{"formula": "GaCo2AgF8", "sg": "C2/m", "xc": "r2SCAN+U", "E_f [eV atom⁻¹]": -2.29}
{"formula": "Mg2Cd2SeTe3", "sg": "Amm2", "xc": "PET-MAD-S 1.6 (machine-learned potential)", "E_f [eV atom⁻¹]": -0.89}
{"formula": "chalcopyrite silver selenogallate", "sg": "I-42d", "lab value": "formation enthalpy = -239.4 kJ/mol (298 K, EMF)", "xc": "LDA", "E_f [eV atom⁻¹]": -0.39}
{"formula": "β-Ga2O3", "sg": "C2/m", "lab value": "formation enthalpy = -1080 kJ/mol (298 K)", "xc": "r2SCAN", "E_f [eV atom⁻¹]": -2.09}
{"formula": "NpCr2K3S6", "sg": "C2/m", "xc": "r2SCAN", "E_f [eV atom⁻¹]": -1.44}
{"formula": "Mo2ZrSi6", "sg": "C222", "xc": "PET-MAD-S 1.6 (machine-learned potential)", "E_f [eV atom⁻¹]": -0.40}
{"formula": "In4NP2As", "sg": "Pm", "xc": "PBEsol", "E_f [eV atom⁻¹]": -0.06}
{"formula": "wolframite InTaO4", "sg": "P2/c", "xc": "r2SCAN0", "E_f [eV atom⁻¹]": -2.67}